* CrSnGe (I4mm): PBEsol+DMFT electronic heat capacity coefficient γ 7.287 mJ/(mol K²)
* Ag2CdO4 (I4_1/amd): r²SCAN vibrational entropy (50 K) 21.0 J/(mol K), vibrational entropy (100 K) 56.7 J/(mol K), vibrational entropy (200 K) 119.7 J/(mol K), vibrational entropy (298 K) 170.8 J/(mol K), vibrational entropy (600 K) 278.6 J/(mol K), vibrational entropy (1000 K) 364.0 J/(mol K)
* YGa2Ge2 (P-3m1): r²SCAN energy above hull 52 meV/atom, cohesive energy 3.92 eV/atom, states at Fermi level 0.25 per eV per atom, unenhanced Sommerfeld coefficient 2.90 mJ/(mol K²), density 5.90 g/cm³
* CaLaInSn (Pmmm): r²SCAN energy above hull 94 meV/atom, cohesive energy 3.61 eV/atom, states at Fermi level 0.42 per eV per atom, unenhanced Sommerfeld coefficient 3.96 mJ/(mol K²), density 5.81 g/cm³, formation energy with spin-orbit coupling -0.701 eV/atom
* CaScMg4 (C2/m): r²SCAN energy above hull 67 meV/atom, cohesive energy 2.18 eV/atom, states at Fermi level 0.59 per eV per atom, unenhanced Sommerfeld coefficient 8.34 mJ/(mol K²), density 1.98 g/cm³
* PdSi (palladium monosilicide) (Pm-3m): PBEsol+DMFT electronic heat capacity coefficient γ 1.672 mJ/(mol K²)
* PdAu2Zn8 (Imm2): r²SCAN energy above hull 54 meV/atom, cohesive energy 2.27 eV/atom, states at Fermi level 0.25 per eV per atom, unenhanced Sommerfeld coefficient 6.5 mJ/(mol K²), density 10.17 g/cm³, formation energy with spin-orbit coupling -0.209 eV/atom
* Ta5Nb2W5 (C2/m): r²SCAN energy above hull 30 meV/atom, cohesive energy 7.77 eV/atom, states at Fermi level 0.81 per eV per atom, unenhanced Sommerfeld coefficient 22.9 mJ/(mol K²), density 16.39 g/cm³, formation energy with spin-orbit coupling -0.055 eV/atom